{"compound": "paraelectric SrBi2Ta2O9", "space_group": "No. 139", "method": "DFT-r2SCAN", "calculated direct band gap [eV]": 3.19, "measured": "SrBi2Ta2O9 (Cmc21): band gap 3.94 eV (photoconductivity)"}
{"compound": "CuAl2O4 spinel", "method": "PBE0", "calculated direct band gap [eV]": 3.65}
{"compound": "K3PuCl6", "space_group": "No. 148", "method": "DFT-HSE06", "calculated direct band gap [eV]": 3.67}
{"compound": "Rb2Ag2GeSe4", "space_group": "Fddd", "method": "DFT-HSE06", "calculated direct band gap [eV]": 2.23, "calculated band-gap energy (incl. SOC) [eV]": 2.18, "measured": "Rb2Ag2GeSe4 (orthorhombic): band gap 1.83 eV"}